Simulation summary

Task: estimate the DD-RSH-CAM result for Si(Al) in ordered In₀.₅Al₀.₅N in Pmc2₁ (remark: further charges may be stable).
Answer: transition level above valence band (+1/0) 2.86 eV and transition level below conduction band (+1/0) 0.03 eV